{"compound": "LaMoO4F", "space_group": "#14", "method": "DFT-HSE06", "theoretical least direct gap [eV]": 5.55, "theoretical band gap with spin-orbit coupling [eV]": 5.46}